Calculated properties

According to DFT-LDA, InCuMg (space group Pnma) has a net spin moment of 0.00 μB per atom.

According to r2SCAN meta-GGA, RhCoSrSi₂ (space group P4/nmm) has a net spin moment of 0.08 μB per atom.

According to Boltzmann transport with scattering in proportion to the density of states (r²SCAN's bands fitted to HSE06's, with spin-orbit coupling), Y2SiCl2 (space group P63mc) (temperature: 600, bands: hse06, doping: 20) has a Seebeck coefficient at 600 K and an electron concentration of 10²⁰ cm⁻³ with a scattering rate proportional to the density of states of -211 uV/K and a Seebeck coefficient at 600 K and a hole concentration of 10²⁰ cm⁻³ (scattering rate proportional to the DOS) of 235 uV/K.

According to r²SCAN+rVV10, Li₂TeI₆ (space group P3̄1m) has a formation energy with respect to competing phases of -20 meV per atom.

At the r2SCAN meta-GGA level, Ca2Pd2Cd (space group Immm) shows a bandwidth of hyperbolic dispersion of 0.00 eV, a C* value in CIELAB colour space of 9, a L* of 78, an a* value of -4, a b* value of 8 and a minimum principal-axis plasma energy ħω_p,min of 4.56 eV.

At the HSE06 hybrid DFT level, ordered InSb₀.₂₅As₀.₇₅ (space group P4̄3m) shows a computed minimum vertical gap between the valence and conduction bands of 0.14 eV.

According to WC, cubic BAs (space group F4̄3m) (ε_biax = -2.4% in the (111) plane) has a harmonic mean of the directional hole effective masses of 0.239 mₑ.

At the DFT (PBEsol) level, ordered Mg₀.₅Zn₀.₅Se (space group P3m1) (ε_biax = +1% in the (0001) plane) shows an a-axis lattice constant of 4.126 Å, a lattice constant c of 6.659 Å, a density of 4.187 g/cm³, an avg. NN distance r_NN of 2.483 Å, a d_min(Zn–first shell) of 2.447 Å and a longest center-to-vertex distance in the Zn coordination polyhedron of 2.498 Å.

At the r²SCAN+rVV10 level, PbTeCl4 (space group I4/m) shows a density of 4.51 g/cm³, a formation energy with respect to competing phases of 166 meV per atom and an atomization energy per atom of 2.71 eV atom⁻¹.

According to r²SCAN+U, CuMnCrO6 (space group P-1) has a net spin moment of 0.00 μB per atom.

According to r2SCAN meta-GGA, BaZnSb (space group P4/nmm) has a net spin moment of 0.00 μB per atom.

At the PBE+D3(BJ) level, a 2D form of Mg₂H₂O₃ (space group P3̄m1) (3-layer) shows an energy of cleavage of 0.57 J/m².